Calculated properties

- orthorhombic BaCd₂ intermetallic [Imma]: rev-vdW-DF2 mass density 6.42 g/cm^3, E_compound − E_competing phases -37 meV per atom, total DOS at the Fermi energy 0.59 per eV per atom